First-principles data

[r2SCAN] Ag₂O₃ (silver sesquioxide) (Fdd2): unit cell volume (40 atoms) = 500.4 Å³
[AM05] InPd₃Pt₄ (I4/mmm): unit cell volume (16 atoms) = 242.8 Å³, volume per atom = 15.18 Å³
[RPBE] S₃TaTl (Pnma) (remark: it relaxed far from the starting structure): unit-cell volume = 616.4 Å³, number of formula units Z = 4
[PBEsol] BaSi₄Sr (I4̄m2): cell volume V = 279.8 Å³, number of formula units Z = 2, volume per atom = 23.32 Å³
[r2SCAN] Co₂Pt₃V₃ (Pmmm): unit cell volume (8 atoms) = 106.2 Å³
[HSE06] CuFeN (P4/nmm) (remark: doubtful): unit cell volume = 65.12 Å³, number of formula units Z = 2, volume per atom = 10.85 Å³
[r2SCAN+rVV10] Al₂GeTe (P3̄m1): unit cell volume (8 atoms) = 220.1 Å³
[PET-MAD-S 1.6 (machine-learned potential)] TiY₈ (I4/mmm): conventional cell volume = 561.7 Å³, number of formula units Z = 2, volume per atom = 31.21 Å³
[r2SCAN+SOC] CdHgSe₂ (P4/mmm): unit cell volume = 92.89 Å³, number of formula units Z = 1
[PET-OMat-S (machine-learned potential)] anti-ThCr2Si2-type BiGd₂O₂: volume of the conventional unit cell (10 atoms) = 213.5 Å³
[LDA] Bi₄GeSTe₆ (P3̄m1): unit cell volume (12 atoms) = 363.3 Å³
[PBEsol] BaO₃Sb (R3̄): unit-cell volume (hexagonal axes, 30 atoms) = 452.8 Å³, volume per atom = 15.09 Å³
[LDA] BInN₂ (I4̄2d): volume of the unit cell (Z = 4) = 150.8 Å³, volume per atom = 9.426 Å³
[PBEsol] SnGe (P63mc): unit-cell volume = 114.1 Å³, number of formula units Z = 2
[LDA] β-C₂CuRb: unit cell volume (4 atoms) = 92.75 Å³, volume per atom = 23.19 Å³
[HSE06] HgInSSb (Cm): conventional cell volume (Z = 2) = 247.3 Å³
[r2SCAN+rVV10] B₃CaLaN₆Th (P1̄): unit cell volume (Z = 2) = 295.0 Å³
[r2SCAN] Cu₃Ga (I4/mmm): cell volume V = 96.96 Å³, number of atoms in the cell = 8, volume per atom = 12.12 Å³
[TPSS] C₂K₂Pt (P3̄m1): unit cell volume (Z = 1) = 122.9 Å³
[r2SCAN] trirutile cobalt(II) antimonate: conventional cell volume (Z = 2) = 202.7 Å³, volume per atom = 11.26 Å³
[PBEsol] NbPdSi (Pnma): unit-cell volume = 177.8 Å³, number of atoms in the cell = 12
[r2SCAN] CsPZn (P6̄m2): unit cell volume = 84.73 Å³, number of atoms in the cell = 3
[PBEsol] Ge₂Ru₃V₂ (R3m): volume of the conventional unit cell (hexagonal axes, Z = 3) = 299.7 Å³, volume per atom = 14.27 Å³
[r2SCAN] Ba2AgAuIn (Pmmn): unit cell volume (10 atoms) = 311.4 Å³, volume per atom = 31.14 Å³
[r2SCAN+rVV10] CsBa(CO3)F (P-6m2): unit cell volume (Z = 1) = 135.8 Å³
[PBEsol] Cu3AgSb4S8 (Pm): conventional cell volume (16 atoms) = 329.7 Å³
[PBEsol] body-centered cubic vanadium metal: unit cell volume = 26.14 Å³, number of atoms in the cell = 2
[r2SCAN+U] Mo₈O₃₂RuZr₇ (I4̄2m): volume of the unit cell = 1000 Å³, number of atoms in the cell = 96
[PET-OMat-S (machine-learned potential)] AlO₄W (C2/m) (remark: doubtful): unit cell volume = 253.4 Å³, number of atoms in the cell = 24
[r2SCAN] Ba₂H₃NSe₆ (P6̄2m): volume of the unit cell = 296.0 Å³, number of atoms in the cell = 12
[MACE-MPA-0 (machine-learned potential)] Al₈AuPt₃ (Pm3̄m): conventional cell volume (12 atoms) = 212.2 Å³
[PBEsol+D3] otavite (CdCO3) (R-3c): unit cell volume (hexagonal axes) = 336.1 Å³, number of atoms in the cell = 30